| Compound | Space group | System | Functional | Remark | Result |
|---|---|---|---|---|---|
| Cs3Sr2NpO6 | C2/m | - | r²SCAN+U | - | energy above hull 0.0 meV/atom; density 6.23 g/cm³ |
| TaPd | P4/nmm | -1.5% biaxial strain in the (001) plane | PET-OMat-S (machine-learned potential) | without LO-TO splitting | top optical phonon 202 cm⁻¹ |
| In$_5$NP$_4$ | R3m | - | GFN1-xTB (tight binding) | - | bulk modulus 66 GPa |
| PuU$_3$K$_4$O$_{12}$ | C2/m | - | r²SCAN+U | - | net moment 0.00 μB per atom |
| Ga$_3$CuTi$_2$ | Cm | - | DFT (r2SCAN) | - | shear modulus 77.0 GPa; Young's modulus 192 GPa; Poisson ratio 0.25; density 6.86 g/cm³; hydrostatic bulk modulus 126 GPa; universal anisotropy index 0.29 |
| ceria (cerium dioxide) | Fm-3m | iron at an interstitial site | r²SCAN with HSE06 band edges | further charges may be stable | zero phonon line (hole capture at charge +1) 1.92 eV; relaxation energy (hole capture at charge +1) 0.45 eV; mean phonon energy (hole capture at charge +1) 53 meV; lower bound on the Huang Rhys factor (hole capture at charge +1) 8.4; emission peak if radiative (hole capture at charge +1) 1.47 eV |
| CrMo$_6$W$_5$ | Immm | - | DFT (r2SCAN) | - | resistivity times mean free path along worst axis 10.7 ×10⁻¹⁶ Ω m²; spin polarisation of current -18 % |
| La4AgSiN | Cmcm | - | DFT (r2SCAN) | - | states at the Fermi level 0.15 per eV per atom |
| Zr$_4$C$_2$AsS | P-6m2 | - | DFT (r2SCAN) | - | field gradient Vzz (C) 0.29 ×10²¹ V/m²; field gradient's asymmetry (C) 0.00; field gradient Vzz (As) -3.44 ×10²¹ V/m²; field gradient's asymmetry (As) 0.00; quadrupole coupling size (As) 25.9 MHz; highest NQR line (As) 12.9 MHz |
| beryllium diphosphide | C2/c | iron substitutional on phosphorus | the study of a defect (r²SCAN, against HSE06's band edges) | - | defect's formation energy in mid-gap, under the growth that favours it 3.02 eV |
| bixbyite indium(III) oxide | - | zirconium-molybdenum pair (Zr$_{In}$–Mo$_{In}$) | hybrid DFT (HSE06) | - | transition level above valence band (+4/+3) 1.32 eV; transition level below conduction band (+4/+3) 1.28 eV; transition level above valence band (+3/+2) 1.99 eV; transition level below conduction band (+3/+2) 0.61 eV |
| WSrON$_2$ | Pca2$_1$ | - | DFT (r2SCAN) | - | elastic constant (C44) 107 GPa; elastic constant (C55) 104 GPa; elastic constant (C66) 82.5 GPa |